Simulation summary

Mg<sub>11</sub>V<sub>6</sub>O<sub>26</sub> in P-1 by r²SCAN+U → cell volume V 504.0 Å³, number of atoms in the cell 43
La<sub>3</sub>Pt<sub>3</sub>InSn<sub>2</sub> in Amm2 by HSE12s → volume of the unit cell 427.1 Å³, number of formula units Z 2, volume per atom 23.73 Å³
Rh by optB88-vdW → unit cell volume 56.18 Å³, number of atoms in the cell 4
Hf<sub>2</sub>ZrC<sub>2</sub>N in P-3m1 by PET-MAD-S 1.6 (machine-learned potential) → unit-cell volume 74.75 Å³, number of formula units Z 1, volume per atom 12.46 Å³
Sr3Fe2GaO9 in P-3m1 by r²SCAN+U → cell volume (15 atoms) 170.7 Å³
CaAl2Ga4 in I4/mmm by BEEF-vdW → volume of the unit cell 275.1 Å³, number of formula units Z 2
HfSi<sub>4</sub>C<sub>5</sub> in R3m by PET-OMat-S (machine-learned potential) → unit cell volume (hexagonal axes) 337.7 Å³, number of formula units Z 3
Pt<sub>2</sub>Cu<sub>3</sub>Ga<sub>2</sub> in R3m by PET-OMAD-S (machine-learned potential) → unit-cell volume (hexagonal axes, Z = 3) 285.4 Å³
Hg5Se2Te3 in I-4m2 by DFT (PBE) → cell volume V 689.6 Å³, number of atoms in the cell 20
Na<sub>3</sub>Mg<sub>2</sub>NpS<sub>6</sub> in C2/m by DFT (r2SCAN) → unit-cell volume 495.6 Å³, number of formula units Z 2
rocksalt PbSe by GFN1-xTB (tight binding) → conventional cell volume 208.3 Å³, number of formula units Z 4
AgSi<sub>2</sub>AsP<sub>2</sub> in Cc by PET-OMat-S (machine-learned potential) → cell volume 499.2 Å³, number of atoms in the cell 24
Sc<sub>2</sub>AlN<sub>3</sub> in Immm by MACE-MPA-0 (machine-learned potential) → unit cell volume (12 atoms) 126.1 Å³, volume per atom 10.51 Å³
Nb<sub>2</sub>O<sub>5</sub> in Cmm2 by DFT (r2SCAN) → volume of the conventional unit cell 196.3 Å³, number of formula units Z 2
CuAlTiSe<sub>4</sub> in I-4 by DFT (r2SCAN) → unit cell volume (Z = 2) 340.0 Å³
TiWSi<sub>4</sub> in Amm2 by DFT (PBEsol) → cell volume 165.5 Å³, number of formula units Z 2, volume per atom 13.79 Å³